Calculated properties

Boltzmann equation in the hybrid HSE06, with Sn's mass set to 178.5 run on HfSnO₄ (hafnium tin oxide) (Cmmm), temperature: 300, grain: 20, mass of: Sn, mass: 178.5 finished: mean lattice thermal conductivity in grains of 20 nm at 300 K by the Boltzmann equation in HSE06, with one element's mass changed = 10.12 W/(m K)